Simulation summary

Task: estimate the LDA result for GeSbTe3 in P2_1/m, No. 11.
Answer: unit-cell volume 290.7 Å³ and number of formula units Z 2

Task: estimate the r2SCAN result for Cs5SiAs3 in P-62m, No. 189.
Answer: unit cell volume 426.6 Å³, number of atoms in the cell 9 and volume per atom 47.40 Å³

Q: What does PBEsol give for Pd8LuLa3Cd4 in R-3m, No. 166?
A: The volume of the conventional unit cell (hexagonal axes) is 986.8 Å³ and the number of formula units Z is 3.

Task: estimate the r2SCAN result for Sn3Pd7Mn2 in P-3m1, No. 164.
Answer: unit cell volume 195.2 Å³ and number of atoms in the cell 12

Q: What does r2SCAN give for Pt2MnAl in I4/mmm?
A: The unit cell volume is 116.1 Å³ and the number of formula units Z is 2.

Q: What does r2SCAN give for SbGa4NAs4 in R3m, No. 160?
A: The unit cell volume (hexagonal axes) is 646.6 Å³, the number of atoms in the cell is 30 and the volume per atom is 21.55 Å³.

Q: What does r²SCAN+rVV10 give for Cu2Ni6Ge7Si in Pm, No. 6?
A: The volume of the unit cell (16 atoms) is 214.9 Å³.

Task: estimate the PBEsol result for B3 magnesium telluride.
Answer: cell volume 267.2 Å³ and number of formula units Z 4